DFT results

According to GGA-PBEsol, Ba₈Mg in I4/mmm has an average volume per atom of 53 A^3/atom.